Simulation summary

[PBEsol] CoRh₂ in Fm-3m (remark: another spin order may be lower): total magnetic moment per formula unit = 3.13 μB
[r2SCAN] BaCl2 in P-62m: total magnetic moment = 0.00 μB/formula unit
[r2SCAN+U] ZnCoAlO4 in P4122: net moment = 0.00 μB/formula unit
[r2SCAN] CuLi₂S₄U in P2/m: net magnetic moment = 1.00 μB per formula unit
[r2SCAN+U] CeCl₈Cu₂Tl in Cmmm: magnetic moment = 0.00 μB/formula unit
[PBE+U] double perovskite Ba2FeMoO6 in Fm-3m: net magnetic moment = 4.0 μB/formula unit
[HSE06] GaInTe₄Tl₂ in I-42m: total magnetic moment = 0.00 μB/formula unit
[r2SCAN+rVV10] 2M-WS2 in C2/m: total magnetic moment = 0.00 μB/formula unit
[r2SCAN] BaIn₄La in Pmma: total magnetic moment per formula unit = 0.00 μB
[r2SCAN+U] NpO₁₀P₂Ra₂ in C2/m: total spin moment per formula unit = 1.00 μB
[HSE06] CrMoNi₁₂Pt₂ in Cmmm (remark: another spin order may be lower): net magnetic moment = 12.33 μB per formula unit
[r2SCAN+rVV10] NaHg2O2Br in C2/c: magnetic moment = 0.00 μB/formula unit
[PBEsol] CoFeMn₂ in Fm-3m (remark: doubtful; another spin order may be lower): total spin moment per formula unit = 6.96 μB
[r2SCAN] Ba₇N₈O₁₆Ta₈Ti in Pm: total magnetic moment = 0.00 μB/formula unit
[HSE06] O₁₁Ti₄W in C2: net magnetic moment = 0.00 μB per formula unit
[HSE06] CaMo₂O₄ in I4₁/amd: net moment per formula unit = 0.00 μB